DFT results

| Formula | Space group | Functional | Harmonic heat capacity at 298 K by a learned potential [J/(mol K)] | experimental value |
|---|---|---|---|---|
| orthorhombic HfSi<sub>6</sub> | Cmcm, no. 63 | PET-MAD, harmonic, at constant volume, on a structure that the potential relaxed and DFT didn't | 144.2 | - |
| monoclinic AuGaZrO<sub>4</sub> | C2/c, no. 15 | PET-MAD, harmonic, at constant volume, on a structure that the potential relaxed and DFT didn't | 136.5 | - |
| triclinic metaboric acid (HBO2) | P1, no. 1 | a learned potential, harmonic, at constant volume, without any electrons' part, on a structure that the potential relaxed and DFT didn't | 42.4 | HBO2 (monoclinic, P21/c): heat capacity = 54.4 J/(mol K) (298.15 K) |
| FeP3N6 | Ibam | PET-OMat, harmonic, at constant volume, on a structure that the potential relaxed and DFT didn't | 142 | - |
| monoclinic HfNi<sub>4</sub>As<sub>4</sub> | C2/m, no. 12 | PET-MAD, harmonic, at constant volume, on a structure that the potential relaxed and DFT didn't | 211.5 | - |
| triclinic ZrWO<sub>5</sub> | P-1, no. 2 | PET-MAD, harmonic, at constant volume, on a structure that the potential relaxed and DFT didn't | 130.9 | - |
| orthorhombic TiNbB<sub>2</sub> | Amm2, no. 38 | a learned potential, harmonic, at constant volume, on a structure that the potential relaxed and DFT didn't | 70.8 | - |
| cubic osmium monosilicide (OsSi) | Pm-3m, no. 221 | a learned potential, harmonic, at constant volume, without any electrons' part, on a structure that the potential relaxed and DFT didn't | 44.2 | - |
| monoclinic Zn<sub>2</sub>Sc<sub>2</sub>O<sub>5</sub> | Pc, no. 7 | PET-MAD, harmonic, at constant volume, on a structure that the potential relaxed and DFT didn't | 175.5 | - |
| rhombohedral ordered Mg<sub>0.5</sub>Zn<sub>0.5</sub>S | R3m, no. 160 | a learned potential, harmonic, at constant volume, without any electrons' part, on a structure that the potential relaxed and DFT didn't | 44.0 | - |
| YOsSi | Pnma | a learned potential, harmonic, at constant volume, without any electrons' part, on a structure that the potential relaxed and DFT didn't | 68.7 | - |
| rhombohedral discandium carbide (Sc2C) | R-3m, no. 166 | a learned potential, harmonic, at constant volume, on a structure that the potential relaxed and DFT didn't | 60.9 | - |